Simulation summary

BaAl4 (space group I4/mmm) by r²SCAN+D3(BJ) -> volume of the conventional unit cell 233.1 Å³, number of atoms in the cell 10
AcOH (space group F-43m) by DFT-PBEsol -> volume of the conventional unit cell (Z = 4) 199.7 Å³, volume per atom 16.64 Å³
LuTaO4 (space group P-4m2) by SevenNet-l3i5 (machine-learned potential) -> volume of the conventional unit cell 66.96 Å³, number of atoms in the cell 6, volume per atom 11.16 Å³
GeSeSn4Te4 (space group R3m) by DFT-PBE -> volume of the conventional unit cell (hexagonal axes) 933.3 Å³, number of atoms in the cell 30, volume per atom 31.11 Å³
ILi5Te2 (space group P3m1) by HSEsol -> volume of the conventional unit cell (8 atoms) 199.3 Å³
AsNbO4 (space group P-1) by DFT-PBEsol -> volume of the conventional unit cell (Z = 4) 322.3 Å³
BaCa3SrTe5 (space group Cm) by DFT-PBEsol -> volume of the conventional unit cell 683.6 Å³, number of formula units Z 2
GaRu2Ti3 (space group P4/mmm) by vdW-DF-cx -> volume of the conventional unit cell 87.27 Å³, number of atoms in the cell 6
LaO(NO3) (space group Amm2) by DFT-r2SCAN -> volume of the conventional unit cell 158.0 Å³, number of atoms in the cell 12
SSeZn2 (space group P4/mmm) by SevenNet-l3i5 (machine-learned potential) -> volume of the conventional unit cell (4 atoms) 72.34 Å³
Ti6InSn2 (space group P-62m) by AM05 -> volume of the conventional unit cell (Z = 1) 166.5 Å³
In2Al4N3As3 (space group P3m1) by DFT-r2SCAN -> volume of the conventional unit cell (Z = 1) 213.3 Å³